DFT results

Sc<sub>5</sub>Ni<sub>2</sub>Al<sub>4</sub> (Pbam, No. 55) by DFT-r2SCAN => CIELAB lightness L* 78, CIE a* -1, CIELAB b* (+ yellow, − blue) 2, CIELAB chroma C* 2